| formula | space group | system | theory | electronic heat capacity coefficient γ [mJ/(mol K²)] |
|---|---|---|---|---|
| tetragonal Ni8Ti | I4/mmm | - | PBEsol+DMFT | 63.144 |
| monoclinic Mo2TaC2 | C2/m | - | PBEsol+DMFT | 6.080 |
| trigonal Co2ZrSb2 | P-3m1 | - | PBEsol+DMFT | 12.320 |
| cubic AlCuCo2 | Fm-3m | on the lattice of Rh2CuAl | PBEsol+DMFT | 27.756 |